At the r2SCAN level, a self-trapped hole (STH) in monoclinic Pb3GeO5 (space group P2_1, #4) shows a trapping energy of 0.31 eV, a level above valence band of 1.08 eV, a distortion energy of 0.77 eV and a hopping barrier of 0.10 eV.

At the r2SCAN level, a self-trapped electron in BaSn(PO4)2 (space group C2/m) shows a trapping energy of 1.06 eV, a level below conduction band of 2.92 eV, a distortion energy of 1.86 eV and a hopping barrier of 0.73 eV.